Calculated properties

PET-OMAD-S (machine-learned potential) gives In₃Al₂P₂As₃ (space group No. 8) a volume of the unit cell of 498.1 Å³ and a number of atoms in the cell of 20. r²SCAN+rVV10 gives CaHOF (space group No. 31) a volume of the unit cell (Z = 2) of 95.78 Å³.